Crystal & Symmetry & System & Method & Remark & Surface EA [eV] \\
\hline
Rb2PdCl3I & Amm2 & (110) surface, 10.3 Å film & PBEsol & - & 3.91 \\
PrY3S6 & P21/m & (30-1) surface, ending in S over 2 S, from the bulk band edges & r2SCAN & 4f levels left out & 4.95 \\
beta-CsSnI$_{3}$(001) surface & - & terminated by a half-occupied layer of SnI$_{2}$, with CsI beneath, from the bulk band edges & r2SCAN+rVV10 & - & 3.84 \\
Cd2Zn2Te3Se & C2 & (30-1) surface, ending in ZnTe over Cd2TeSe, from the bulk band edges & r2SCAN+rVV10 & - & 4.20 \\